Task: estimate the the study of a defect in HSE06 (on r2SCAN's structures) result for Bi on Pb's site in Pb2(PO4)I (P21/c).
Answer: EA − E_VBM of the defect (HSE06) 2.77 eV, deepest defect transition level measured from the nearer of the VBM and CBM (HSE06) 1.00 eV and impurity donor depth below the bottom of the conduction band with the HSE06 hybrid functional 1.00 eV